Simulation summary

Mg2 Sb2 Sr1 (P-3m1), point defect Mg_{i} / r2SCAN+rVV10 with HSE06 band edges (remark: further charges may be stable) / (2+/+) thermodynamic transition level above the valence band edge: 0.83 eV / (2+/+) thermodynamic transition level below the conduction band edge: 0.67 eV / (+/0) thermodynamic transition level above the valence band edge: 1.13 eV / (+/0) thermodynamic transition level below the conduction band edge: 0.37 eV
CuGa3As2Se2 (P-4m2), C on As's site / hybrid DFT (HSE06) / (0/-) thermodynamic transition level above the valence band edge: 0.05 eV / (0/-) thermodynamic transition level below the conduction band edge: 0.92 eV
Ba1 Cu2 Ge1 S4 (P3_121), point defect Co_{Cu} / DD-RSH-CAM (remark: further charges may be stable) / (+/0) thermodynamic transition level above the valence band edge: 2.52 eV / (+/0) thermodynamic transition level below the conduction band edge: 0.55 eV
S3 Sr2 Zn1 (Pnma), point defect N_{S}, 4c site (0.01, 0.25, 0.4) / hybrid DFT (HSE06) / (3+/2+) thermodynamic transition level above the valence band edge: 0.20 eV / (3+/2+) thermodynamic transition level below the conduction band edge: 3.18 eV / (0/-) thermodynamic transition level above the valence band edge: 1.31 eV / (0/-) thermodynamic transition level below the conduction band edge: 2.07 eV
Al2 B2 Ba1 O7 (R32), point defect H_{i} / r2SCAN with HSE06 band edges / (+/-) thermodynamic transition level above the valence band edge: 3.88 eV / (+/-) thermodynamic transition level below the conduction band edge: 2.51 eV
S2 Te1 Zn3 (Cc), point defect Te_{Zn}, Wyckoff position 4a (0.04, 0.4, 0.03) / hybrid DFT (HSE06) / (2+/+) thermodynamic transition level above the valence band edge: 0.51 eV / (2+/+) thermodynamic transition level below the conduction band edge: 2.07 eV / (+/0) thermodynamic transition level above the valence band edge: 1.01 eV / (+/0) thermodynamic transition level below the conduction band edge: 1.57 eV / (0/-) thermodynamic transition level above the valence band edge: 1.76 eV / (0/-) thermodynamic transition level below the conduction band edge: 0.82 eV
delafossite YCuO2 (R-3m), Mg on Cu's site / hybrid DFT (HSE06) (remark: further charges may be stable) / (+/0) thermodynamic transition level above the valence band edge: 2.59 eV / (+/0) thermodynamic transition level below the conduction band edge: 1.33 eV / (0/-) thermodynamic transition level above the valence band edge: 2.87 eV / (0/-) thermodynamic transition level below the conduction band edge: 1.05 eV / (-/3-) thermodynamic transition level above the valence band edge: 3.74 eV / (-/3-) thermodynamic transition level below the conduction band edge: 0.17 eV
Tb3ONSe2 (C2/m), Mg on Tb's site, site 4i at 0.19 0 0.68 / hybrid DFT (HSE06) (remark: further charges may be stable; 4f levels left out) / (0/-) thermodynamic transition level above the valence band edge: 0.42 eV / (0/-) thermodynamic transition level below the conduction band edge: 2.51 eV